Formula & Space group & experiment & Functional & Remark & Result \\
\hline
CsAlCl$_{3}$ & R$\bar{3}$m & - & the RPA on formation and cohesion (on r2SCAN's orbitals) & - & formation energy by the RPA -1.95 eV per atom \\
fluorite-type CoSi2 & Fm-3m & formation enthalpy = -23.6 kcal/mol (CaF2 type, 298 K) & the RPA on formation and cohesion (on r2SCAN's orbitals) & from ferromagnetic hcp Co & formation energy by the RPA -0.319 eV per atom \\
Li8Sb2Te & I4/mmm & - & the RPA on formation and cohesion (on r2SCAN's orbitals) & - & formation energy by the RPA -0.853 eV per atom; cohesive energy by the RPA 2.59 eV per atom \\
InGeTe$_{3}$ & R$\bar{3}$ & - & the RPA on formation and cohesion (on r2SCAN's orbitals) & - & formation energy by the RPA -0.257 eV per atom; cohesive energy by the RPA 2.85 eV per atom \\
Cs$_{3}$K$_{7}$BaSb$_{4}$ & R3m & - & the RPA on formation and cohesion (on r2SCAN's orbitals) & - & formation energy by the RPA -0.62 eV per atom \\
PbSnO4 & Cmmm & - & the RPA on formation and cohesion (on r2SCAN's orbitals) & from white Sn & formation energy by the RPA -1.43 eV per atom \\
Si3As4 & P-43m & - & the RPA on formation and cohesion (on r2SCAN's orbitals) & - & formation energy by the RPA -0.04 eV per atom \\
La2PtSe & Cmcm & - & the RPA on formation and cohesion (on r2SCAN's orbitals) & - & formation energy by the RPA -1.57 eV per atom \\
ordered Ga$_{0.75}$Al$_{0.25}$N & Pmn2$_{1}$ & - & the RPA on formation and cohesion (on r2SCAN's orbitals) & - & formation energy by the RPA -0.88 eV per atom; cohesive energy by the RPA 4.69 eV per atom \\